Simulation summary

When Li2VOF4 (space group Cmcm) is calculated with PBE+U, the cell volume (32 atoms) is 382.4 Å³.

We ran MACE-MPA-0 (machine-learned potential) on CoPtAl5 (space group No. 8) and found that its cell volume is 202.8 Å³ and its number of atoms in the cell is 14.

When beta-cobalt is calculated with MEAM (force field), the cell volume (4 atoms) is 44.23 Å³.

When ThCd2 (space group No. 191) is calculated with r2SCAN, the cell volume (3 atoms) is 76.27 Å³.

When PdHf7O16 (space group No. 15) is calculated with r2SCAN, the cell volume (Z = 4) is 1156 Å³.

We ran PBE on Zr3Fe3B (space group No. 227) and found that its cell volume is 1776 Å³ and its number of atoms in the cell is 112.

We ran r2SCAN on Hg3Ge3Si5O17 (space group No. 1) and found that its cell volume (Z = 1) is 492.5 Å³ and its volume per atom is 17.59 Å³.

When ErNiAs (space group No. 216) is calculated with HSEsol, the cell volume (12 atoms) is 211.3 Å³.